First-principles data

[r2SCAN+rVV10] triclinic C12H12CdCl2N4 in P-1: ΔE_f = -0.18 eV atom⁻¹
[DFT-r2SCAN] monoclinic Ga3Ag3La in P21/m: ΔE_f = -0.33 eV atom⁻¹
[DFT-r2SCAN] cubic Bi2SnHg in Fm-3m: ΔE_f = 0.21 eV atom⁻¹
[LAK] CrIn4 in Im-3m (remark: doubtful: it includes the strain energy of another functional's geometry): ΔE_f = 0.18 eV atom⁻¹